Simulation summary

crystal  space group  theory  result  experiment
Mg$_{3}$FeAl$_{9}$Si$_{5}$  P$\bar{6}$2m  r2SCAN  plasma energy 3.1 eV; root mean square Fermi speed 0.51 ×10⁶ m/s; states of both spins at Fermi level 0.23 per eV per atom; electron phonon coupling lambda 0.44; transport electron phonon coupling 0.45; phonon energy below which half of the transport coupling lies 22 meV  -
MoAl$_{12}$  Im$\bar{3}$  r2SCAN  plasma energy 3.8 eV; root mean square Fermi speed 0.59 ×10⁶ m/s; states of both spins at Fermi level 0.25 per eV per atom; electron phonon coupling lambda 0.30; transport electron phonon coupling 0.29; phonon energy below which half of the transport coupling lies 28 meV  -
LaPdP  P63/mmc  r2SCAN  plasma energy 1.7 eV; root mean square Fermi speed 0.40 ×10⁶ m/s; states of both spins at Fermi level 0.15 per eV per atom; electron phonon coupling lambda 0.16; transport electron phonon coupling 0.17; phonon energy below which half of the transport coupling lies 18 meV  -
Li$_{4}$Pr$_{3}$Ge$_{4}$  Immm  r2SCAN  plasma energy 2.7 eV; root mean square Fermi speed 0.50 ×10⁶ m/s; states of both spins at Fermi level 0.23 per eV per atom; electron phonon coupling lambda 0.27; transport electron phonon coupling 0.27; phonon energy below which half of the transport coupling lies 15 meV  -
C15 CaPt$_{2}$  Fd$\bar{3}$m  r2SCAN  plasma energy 4.9 eV; root mean square Fermi speed 0.49 ×10⁶ m/s; states of both spins at Fermi level 0.72 per eV per atom; electron phonon coupling lambda 0.50; transport electron phonon coupling 0.52; phonon energy below which half of the transport coupling lies 9.7 meV  -
hcp Mg  -  r2SCAN  plasma energy (a) 7.2 eV; plasma energy (c) 7.8 eV  -
Hf$_{2}$Pd  I4/mmm  PBEsol + SOC  plasma energy (a) 4.7 eV; plasma energy (c) 4.5 eV  -
Ti2Ni-type Mg$_{2}$Pd  -  r2SCAN  plasma energy 4.4 eV; root mean square Fermi speed 0.60 ×10⁶ m/s; coupling weighted logarithmic mean phonon energy 15 meV; coupling weighted root mean square phonon energy 20 meV; lambda times mean square phonon energy 110 meV²; phonon energy below which half of lambda lies 14 meV  -
LaIrP  I41md  PBEsol + SOC  plasma energy 2.9 eV; root mean square Fermi speed 0.32 ×10⁶ m/s; states of both spins at Fermi level 0.62 per eV per atom; electron phonon coupling lambda 0.90; transport electron phonon coupling 0.98; phonon energy below which half of the transport coupling lies 12 meV  electron–phonon coupling constant 0.67
ThCr2Si2-type BaRh$_{2}$As$_{2}$  I4/mmm  r2SCAN  plasma energy (a) 4.2 eV; plasma energy (c) 3.9 eV  -
LaPt  Cmcm  PBEsol + SOC  plasma energy (a) 5.0 eV; plasma energy (b) 4.0 eV; plasma energy (c) 5.8 eV  -
SrAg2Si2  I4/mmm  r2SCAN  plasma energy (a) 5.0 eV; plasma energy (c) 6.0 eV  -
ScZr$_{2}$  Cmcm  r2SCAN  plasma energy 3.1 eV; root mean square Fermi speed 0.33 ×10⁶ m/s; states of both spins at Fermi level 0.80 per eV per atom; electron phonon coupling lambda 0.43; transport electron phonon coupling 0.45; phonon energy below which half of the transport coupling lies 17 meV  -
NiAs-type ScTe  P6$_{3}$/mmc  r2SCAN  plasma energy 3.1 eV; root mean square Fermi speed 0.38 ×10⁶ m/s; coupling weighted logarithmic mean phonon energy 15 meV; coupling weighted root mean square phonon energy 18 meV; lambda times mean square phonon energy 110 meV²; phonon energy below which half of lambda lies 15 meV  -
Hf3C2N  P-3m1  r2SCAN  plasma energy (a) 6.0 eV; plasma energy (c) 4.3 eV  -
Rh3NdC  Pm-3m  r2SCAN  plasma energy 2.6 eV; root mean square Fermi speed 0.54 ×10⁶ m/s; states of both spins at Fermi level 0.13 per eV per atom; electron phonon coupling lambda 0.22; transport electron phonon coupling 0.16; phonon energy below which half of the transport coupling lies 16 meV  -
SrPdIn  Pnma  r2SCAN  plasma energy 3.8 eV; root mean square Fermi speed 0.55 ×10⁶ m/s; states of both spins at Fermi level 0.46 per eV per atom; electron phonon coupling lambda 0.30; transport electron phonon coupling 0.31; phonon energy below which half of the transport coupling lies 10 meV  -
NiPd$_{2}$Zn$_{3}$  P4/mmm  r2SCAN  plasma energy 6.5 eV; root mean square Fermi speed 0.75 ×10⁶ m/s; coupling weighted logarithmic mean phonon energy 13 meV; coupling weighted root mean square phonon energy 17 meV; lambda times mean square phonon energy 59 meV²; phonon energy below which half of lambda lies 14 meV  -
B2 AuZn  Pm$\bar{3}$m  r2SCAN  plasma energy 9.7 eV; root mean square Fermi speed 1.57 ×10⁶ m/s; states of both spins at Fermi level 0.23 per eV per atom; electron phonon coupling lambda 0.74; transport electron phonon coupling 0.92; phonon energy below which half of the transport coupling lies 4.1 meV  -
NdCuSb$_{2}$  P4/nmm  r2SCAN  plasma energy (a) 6.0 eV; plasma energy (c) 1.8 eV  -
Ti$_{5}$P$_{3}$  Pnma  PBEsol  plasma energy 1.8 eV; root mean square Fermi speed 0.17 ×10⁶ m/s; coupling weighted logarithmic mean phonon energy 21 meV; coupling weighted root mean square phonon energy 26 meV; lambda times mean square phonon energy 370 meV²; phonon energy below which half of lambda lies 21 meV  -
Ti$_{2}$Ir$_{3}$In$_{2}$  R$\bar{3}$m  r2SCAN  plasma energy (a) 3.5 eV; plasma energy (c) 4.0 eV  -
ZrZnGaAl  Pmmm  r2SCAN  plasma energy 5.7 eV; root mean square Fermi speed 0.98 ×10⁶ m/s; coupling weighted logarithmic mean phonon energy 21 meV; coupling weighted root mean square phonon energy 24 meV; lambda times mean square phonon energy 120 meV²; phonon energy below which half of lambda lies 23 meV  -
Zr$_{3}$CN$_{2}$  P$\bar{3}$m1  r2SCAN  plasma energy (a) 7.2 eV; plasma energy (c) 7.0 eV  -
SrPd5Ge2  Immm  r2SCAN  plasma energy (a) 3.2 eV; plasma energy (b) 5.4 eV; plasma energy (c) 3.4 eV  -
Bi$_{2}$InTe$_{4}$  R$\bar{3}$m  PBEsol + SOC  plasma energy (a) 3.5 eV; plasma energy (c) 3.9 eV  -
ZrSi2  Pnma  r2SCAN  plasma energy 2.4 eV; root mean square Fermi speed 0.55 ×10⁶ m/s; coupling weighted logarithmic mean phonon energy 25 meV; coupling weighted root mean square phonon energy 30 meV; lambda times mean square phonon energy 140 meV²; phonon energy below which half of lambda lies 27 meV  -
ZnMn2Te4  Fd-3m  PBEsol  plasma energy (carriers by spin, majority) 2.6 eV; states at Fermi level (carriers by spin, majority) 0.30 per eV per atom; electron phonon coupling lambda (carriers by spin, majority) 0.61; transport electron phonon coupling (carriers by spin, majority) 0.61; plasma energy (carriers by spin, minority) 1.2 eV; states at Fermi level (carriers by spin, minority) 0.19 per eV per atom  -
TiP-type HfAs  P6$_{3}$/mmc  r2SCAN  plasma energy 3.1 eV; root mean square Fermi speed 0.48 ×10⁶ m/s; coupling weighted logarithmic mean phonon energy 13 meV; coupling weighted root mean square phonon energy 16 meV; lambda times mean square phonon energy 72 meV²; phonon energy below which half of lambda lies 13 meV  -
Pd$_{2}$Zn  Pnma  r2SCAN  plasma energy 4.6 eV; root mean square Fermi speed 0.72 ×10⁶ m/s; coupling weighted logarithmic mean phonon energy 13 meV; coupling weighted root mean square phonon energy 16 meV; lambda times mean square phonon energy 29 meV²; phonon energy below which half of lambda lies 13 meV  -
Nd3Ga  Pm-3m  r2SCAN  plasma energy 4.1 eV; root mean square Fermi speed 0.37 ×10⁶ m/s; states of both spins at Fermi level 1.36 per eV per atom; electron phonon coupling lambda 1.97; transport electron phonon coupling 1.91; phonon energy below which half of the transport coupling lies 6.7 meV  -
Ti$_{4}$Ru$_{5}$Zn  P4/mmm  r2SCAN  plasma energy (a) 4.8 eV; plasma energy (c) 4.5 eV  -